HSE06 hybrid DFT gives monoclinic Ir4Mg4AlB (space group C2/m) a volume of the unit cell of 312.1 Å³, a number of atoms in the cell of 20 and a volume per atom of 15.61 Å³. r2SCAN meta-GGA predicts that trigonal LiAlO2 (space group P3m1) has a volume of the unit cell of 65.28 Å³ and a number of atoms in the cell of 8. MACE-MPA-0 (machine-learned potential) predicts that Rh5AgIn4 (space group P4/mmm) has a volume of the unit cell of 168.6 Å³ and a number of atoms in the cell of 10. SevenNet-0 (machine-learned potential) predicts that hexagonal HfZr3 (space group P-6m2) has a volume of the unit cell of 92.94 Å³, a number of formula units Z of 1 and a volume per atom of 23.23 Å³. r2SCAN meta-GGA gives CrB-type HfAl a volume of the unit cell of 150.2 Å³ and a number of formula units Z of 4. r2SCAN+rVV10 predicts that monoclinic HfMoSn2Se8 (space group C2/m) (remark: not the ground state) has a volume of the unit cell (24 atoms) of 600.8 Å³ and a volume per atom of 25.03 Å³. r2SCAN meta-GGA predicts that Ba5Mg (space group C2/m) has a volume of the unit cell of 695.0 Å³ and a number of atoms in the cell of 12. PET-OMat-S+D3(BJ) (machine-learned potential) predicts that monoclinic Cu2ZnICl3 (space group Cm) has a volume of the unit cell of 325.4 Å³, a number of formula units Z of 2 and a volume per atom of 23.24 Å³. DFT (PBEsol) gives cubic Pt (space group Fm-3m) a volume of the unit cell (4 atoms) of 60.04 Å³. r2SCAN+D4 gives (Cl2O)(Cl2)2·H2O (space group P21) a volume of the unit cell (Z = 2) of 410.8 Å³. r2SCAN meta-GGA predicts that tetragonal CsPt4Si4 (space group I422) has a volume of the unit cell of 339.5 Å³ and a number of formula units Z of 2. r2SCAN+rVV10 predicts that trigonal HgPdCl6 (space group P-31c) has a volume of the unit cell (16 atoms) of 361.0 Å³. r2SCAN meta-GGA gives tetragonal Hf2MoSi2 (space group P4/mbm) a volume of the unit cell of 165.9 Å³ and a number of atoms in the cell of 10. MACE-MPA-0 (machine-learned potential) predicts that monoclinic Cd3MgS2Te2 (space group Pm) has a volume of the unit cell of 246.2 Å³, a number of formula units Z of 1 and a volume per atom of 30.78 Å³. HISS gives orthorhombic Mn2Pd3Ni3 (space group Pmmm) (remark: doubtful: it relaxed to a cell whose proportions differ from the given one's by over 8%) a volume of the unit cell of 113.4 Å³ and a number of formula units Z of 1. rev-vdW-DF2 predicts that orthorhombic Ni5SnSe2 (space group Fmmm) has a volume of the unit cell (Z = 4) of 491.8 Å³. PBE+U predicts that orthorhombic Eu3Ni2In7 (space group Cmmm) has a volume of the unit cell (Z = 2) of 622.8 Å³. r2SCAN meta-GGA gives TlZrF6 (space group R-3) a volume of the unit cell (hexagonal axes, 24 atoms) of 423.8 Å³. HSE06 hybrid DFT gives tetragonal Hf4CN3 (space group I4/mmm) a volume of the unit cell of 188.8 Å³, a number of atoms in the cell of 16 and a volume per atom of 11.80 Å³. PBE+U predicts that tetragonal Gd5B8Ge2 (space group P4/mbm) has a volume of the unit cell (Z = 2) of 445.2 Å³ and a volume per atom of 14.84 Å³. DFT (PBEsol) predicts that monoclinic Al8As3PSb4 (space group C2) has a volume of the unit cell of 817.5 Å³, a number of formula units Z of 2 and a volume per atom of 25.55 Å³. r2SCAN meta-GGA predicts that trigonal KIrTe2 (space group P-3m1) has a volume of the unit cell of 113.0 Å³ and a number of formula units Z of 1. B3LYP predicts that CaTaO2N (space group Pmc21) has a volume of the unit cell (Z = 4) of 251.8 Å³. r2SCAN meta-GGA gives tetragonal CoAl2 (space group I4/mmm) (remark: doubtful: a missing or small moment may come from starting with too little spin, or none) a volume of the unit cell (Z = 2) of 75.20 Å³.